First-principles data

Calculations on Mg₂Hg₂Te₃I₂ in P4̄m2 with r2SCAN+rVV10 yield an atomic volume of 36 Å3/atom.
Calculations on ordered Sr₀.₅Ca₀.₅HfN₂ in P4mm with r2SCAN (remark: without LO-TO splitting) yield a top zone-centre optical mode of 755 cm-1.